BiBr3 (space group No. 12) | r²SCAN+rVV10 shifted to the HSE06 gap | RI at 589 nm (close to the ab-plane normal): 2.38 | refractive index at 589 nm in a direction 3° from the a axis: 2.43 | refractive index nb at 589 nm: 2.44
Zr8Co2IrPt (space group No. 90), superlattice, 2/2 stacking | r²SCAN | mass per unit volume: 8.823 g/cm^3 | average nearest-neighbor distance: 2.762 angstrom | lattice parameter along the a axis: 6.470 angstrom | lattice constant c: 11.11 angstrom | Pt–neighbour distance averaged over the 10 closest atoms: 2.782 angstrom | Ir–neighbour distance averaged over the 10 closest atoms: 2.772 angstrom
FeSb2Se4 (space group No. 12) | r²SCAN+rVV10 | C11: 59.9 GPa | C12: 30.3 GPa | C13: 17.2 GPa | C22: 88.1 GPa | C23: 17.2 GPa | C33: 31.0 GPa
InGaTeS2 (space group Cmc21) | r²SCAN+D3(BJ) | me*: 0.21 m0